Simulation summary

| Crystal | Space group | Theory | Real dielectric function ε_1(633 nm) | Absorptive part ε_2 of the complex permittivity for 633 nm light |
|---|---|---|---|---|
| Ba3 Cu2 | P4/mbm, #127 | DFT (r2SCAN) | -5.0 | 11 |
| Er2 Ge2 Mg1 | P4/mbm, #127 | DFT (r2SCAN) | 12 | 19 |
| Au1 Y2 Zn16 | R3m, #160 | DFT (r2SCAN) | 0.99 | 22 |
| YAu3 | P63/mmc | DFT (r2SCAN) | -12 | 9.8 |
| Ga4 Ru5 Sc1 | P4/mmm, #123 | DFT (r2SCAN) | 1.4 | 7.3 |
| Ni12 P7 Sr2 | P-6, #174 | DFT (r2SCAN) | -4.2 | 16 |
| SrPtAuGa2 | P4/nmm | DFT (r2SCAN) | -12 | 16 |
| Fe2 Ta1 V1 | P4/mmm, #123 | DFT (r2SCAN) | 0.63 | 20 |
| Sr2In5Ga3 | P-4m2 | DFT (r2SCAN) | -1.8 | 27 |
| Ga2 Nb1 Zn1 | I-4m2, #119 | DFT (r2SCAN) | 9.6 | 16 |
| Ga2 Rh3 Sr1 | P6/mmm, #191 | DFT (r2SCAN) | -5.3 | 13 |
| ZrCuZn | P-6m2 | DFT (r2SCAN) | -12 | 30 |